Simulation summary

r²SCAN+rVV10 gives Nb5VC6 in P-3m1 a unit cell volume of 129.9 Å³ and a number of formula units Z of 1. DFT (r2SCAN) predicts that cubic double perovskite Sr2AlSbO6 has a conventional cell volume (Z = 4) of 469.2 Å³ and a volume per atom of 11.73 Å³. SevenNet-0 (machine-learned potential) predicts that Mg2GeSiN4 in Pc, #7 has a volume of the conventional unit cell of 182.9 Å³ and a number of formula units Z of 2. DFT-PBEsol gives SnSi3 in P-4m2, #115 a unit cell volume of 92.92 Å³ and a number of formula units Z of 1. DFT (r2SCAN) predicts that YPd4CuGa2 in P4/mmm, #123 has a volume of the conventional unit cell (8 atoms) of 125.9 Å³. r²SCAN+rVV10 predicts that Te2Se in Pnnm has a unit cell volume of 195.4 Å³ and a number of atoms in the cell of 6. r²SCAN+D3(BJ)-ATM gives SnGe4Si in P3m1, #156 a unit-cell volume of 144.0 Å³ and a number of formula units Z of 1. DFT (r2SCAN) predicts that GaBNP in P3m1, #156 has a cell volume V of 47.21 Å³, a number of atoms in the cell of 4 and a volume per atom of 11.80 Å³. hybrid DFT (HSE06) gives Mg3ZnW4O16 in C2, #5 a unit cell volume of 527.3 Å³ and a number of formula units Z of 2. SevenNet-0 (machine-learned potential) gives Cu2HgPbSe4 in Amm2 a conventional cell volume (16 atoms) of 423.7 Å³ and a volume per atom of 26.48 Å³. PET-MAD-S 1.6 (machine-learned potential) gives Cd5S2Se3 in Cm, #8 a cell volume of 547.4 Å³, a number of formula units Z of 2 and a volume per atom of 27.37 Å³. r²SCAN+rVV10 gives ZrBi2 in Pnnm, #58 a unit cell volume of 646.1 Å³ and a number of formula units Z of 8.